| Formula | Symmetry | System | Method | Remark | Result | experiment |
|---|---|---|---|---|---|---|
| Na2MgCdF6 | R3 | - | DFT-LDA | doubtful | harmonic average of the effective mass of holes over crystal directions 6.512 m_0 | - |
| baddeleyite-type TiO2 | P2_1/c, no. 14 | uniaxial [010] strain of +1% | mBEEF | - | harmonic average of the effective mass of holes over crystal directions 1.065 m_0 | unstrained TiO2 (anatase, I41/amd): hole mass = 0.8 m_e |
| rhombohedral Cd3MnTe4 | R3m, no. 160 | - | r2SCAN meta-GGA | - | harmonic average of the effective mass of holes over crystal directions 0.260 m_0; maximum spin magnetic moment on a single atom 4.444 μB | - |
| rhombohedral Cs3Ag3Sb2 | R-3m, no. 166 | - | DFT-LDA | - | harmonic average of the effective mass of holes over crystal directions 0.628 m_0 | - |
| trigonal Zn2Al2Se3Te2 | P-3m1, no. 164 | - | rVV10 | doubtful: two programs disagree under rVV10 | harmonic average of the effective mass of holes over crystal directions 0.630 m_0 | - |
| monoclinic Zn2Si2P3Sb | C2, no. 5 | - | DFT-LDA | - | harmonic average of the effective mass of holes over crystal directions 0.222 m_0 | - |
| orthorhombic Cu4Zn2SiGeSe4Te4 | Amm2, no. 38 | - | HLE16 | doubtful: the gap is so narrow that the bands may be inverted | harmonic average of the effective mass of holes over crystal directions 0.241 m_0 | - |
| triclinic Rb4In4As3P | P1, no. 1 | - | r2SCAN meta-GGA | - | harmonic average of the effective mass of holes over crystal directions 0.870 m_0 | - |
| tetragonal Ba2Ca2BiTe2Br | I4/mmm, no. 139 | - | r2SCAN meta-GGA | - | harmonic average of the effective mass of holes over crystal directions 0.343 m_0; highest Γ-point phonon frequency of the simulation cell 145.8 cm-1 | - |
| triclinic Na2HgBr2I2 | P1, no. 1 | - | DFT (PBEsol) | - | harmonic average of the effective mass of holes over crystal directions 1.028 m_0; modulus of rigidity (Hill average) 1.50 GPa; polycrystalline Young's modulus (Hill) 4.19 GPa; Poisson's ratio (Voigt–Reuss–Hill average) 0.393; polycrystalline longitudinal elastic wave velocity vl 1.448 km/s | - |
| orthorhombic Sc2S2Te | Immm, no. 71 | - | optB88-vdW | - | harmonic average of the effective mass of holes over crystal directions 0.279 m_0 | - |
| Sr2Ag2SeTeF2 | P4mm | - | DFT-LDA | - | harmonic average of the effective mass of holes over crystal directions 0.407 m_0 | - |
| KYbBr3 | Pm-3m | +0.75% biaxial strain in the (111) plane | r2SCAN+SOC | 4f levels left out | harmonic average of the effective mass of holes over crystal directions 1.408 m_0 | - |
| rhombohedral HfTiFe3As2 | R3m, no. 160 | m/n superlattice, m = 2, n = 2 | r2SCAN meta-GGA | - | harmonic average of the effective mass of holes over crystal directions 0.498 m_0 | - |
| monoclinic BaAsH | P2_1/m, no. 11 | - | MGGAC | - | harmonic average of the effective mass of holes over crystal directions 0.384 m_0 | - |
| SnSi5N8 | Pm | +4.5% shear strain between [010] and [001] | GFN1-xTB (tight binding) | - | harmonic average of the effective mass of holes over crystal directions 2.194 m_0; strain-induced change in total energy 4.364 meV/atom; shear component of the stress tensor 2.685 GPa | - |